Simulation summary

Crystal & Symmetry & Theory & Result \\
\hline
Zr5NbZn4 & P4/mmm & DFT (r2SCAN) & cell volume V 188.5 Å³; number of formula units Z 1 \\
Cs2CaZnF6 & Fm-3m & DFT (r2SCAN) & unit-cell volume (40 atoms) 662.0 Å³; volume per atom 16.55 Å³ \\
ordered Sr1.25Ca0.75Ni & P1 & PET-OMat-S (machine-learned potential) & unit cell volume (12 atoms) 394.7 Å³; volume per atom 32.89 Å³ \\
TaNbSb2 & Cm & DFT (r2SCAN) & cell volume V (16 atoms) 339.1 Å³ \\
TiWC & Cm & LAK & cell volume (Z = 6) 230.0 Å³; volume per atom 12.78 Å³ \\
L12-ordered Cu3Ag & - & DFT (r2SCAN) & volume of the conventional unit cell (Z = 1) 51.88 Å³; volume per atom 12.97 Å³ \\
FeGe2 & P42/mnm & DFT (r2SCAN) & volume of the unit cell 98.40 Å³; number of formula units Z 2 \\
zinc-blende Si0.5Ge0.5 & - & DFT (r2SCAN) & cell volume V (8 atoms) 170.5 Å³ \\
LaRhPdAu & Pmmm & DFT (r2SCAN) & unit cell volume 75.36 Å³; number of atoms in the cell 4 \\
K2AuPSe4 & P21/m & r2SCAN+rVV10 & volume of the unit cell 455.4 Å³; number of atoms in the cell 16 \\
LiBa7Ca8(O2)16 & P1 & PBE0 & unit cell volume (Z = 1) 706.6 Å³ \\
HfSiO4 & Fmmm & SevenNet-0 (machine-learned potential) & unit cell volume 1150 Å³; number of formula units Z 8; volume per atom 23.96 Å³ \\
WRh2Cu & I4/mmm & hybrid DFT (HSE06) & cell volume (8 atoms) 108.2 Å³ \\
K2TlScBr6 & Fm-3m & DFT (PBE) & cell volume (Z = 4) 1591 Å³; volume per atom 39.79 Å³ \\
Ag2ZnGeSe2S2 & C2 & PET-OMAD-S (machine-learned potential) & conventional cell volume 358.8 Å³; number of atoms in the cell 16 \\
CoCuSn4 & P4/mmm & hybrid DFT (HSE06) & unit cell volume 122.8 Å³; number of formula units Z 1; volume per atom 20.46 Å³ \\
Al2Ga2NAs3 & P3m1 & DFT (r2SCAN) & unit cell volume 158.4 Å³; number of formula units Z 1; volume per atom 19.80 Å³ \\
Zr7N8 & Fm-3m & DFT (PBEsol) & unit cell volume 742.2 Å³; number of formula units Z 4 \\
K3MgCoBiO6 & C2 & DFT (PBEsol) & cell volume V 323.6 Å³; number of formula units Z 2 \\
BaZn2Ge2 & I4/mmm & PET-OMat-S (machine-learned potential) & volume of the conventional unit cell 224.4 Å³; number of formula units Z 2; volume per atom 22.44 Å³ \\
Y2Mn2CoNiGe4 & C222 & MACE-MPA-0 (machine-learned potential) & unit cell volume (Z = 2) 336.2 Å³ \\
Sc4RuZn & P4/mmm & r2SCAN+D3(BJ) & cell volume V (6 atoms) 119.4 Å³ \\
AgBC4N4 & P-43m & hybrid DFT (HSE06) & unit cell volume 193.7 Å³; number of atoms in the cell 10 \\
ZrTa2MoC3 & Cm & DFT (r2SCAN) & unit cell volume 175.1 Å³; number of formula units Z 2 \\
CdPbSe2 & P4/mmm & MS2 & conventional cell volume 103.4 Å³; number of formula units Z 1 \\
NiAuO2(NO3) & Pbca & r2SCAN+rVV10 & volume of the conventional unit cell 766.7 Å³; number of formula units Z 8; volume per atom 11.98 Å³ \\
FeCu2Au & R-3m & PET-OMat-S (machine-learned potential) & volume of the conventional unit cell (hexagonal axes, Z = 3) 165.3 Å³ \\
BaO & P63/m & rigid-ion Morse (force field) & unit cell volume (Z = 6) 421.7 Å³ \\
AcPt3Al2 & P6/mmm & DFT (PBE) & unit cell volume (6 atoms) 114.4 Å³; volume per atom 19.06 Å³ \\
TcIn & I4/mmm & r2SCAN+rVV10 & volume of the conventional unit cell 148.8 Å³; number of atoms in the cell 8 \\
Hf3NbN5 & Cm & DFT (r2SCAN) & cell volume (Z = 2) 219.6 Å³ \\
zinc-blende HfC & F-43m & DFT (PBEsol) & volume of the unit cell (8 atoms) 124.6 Å³ \\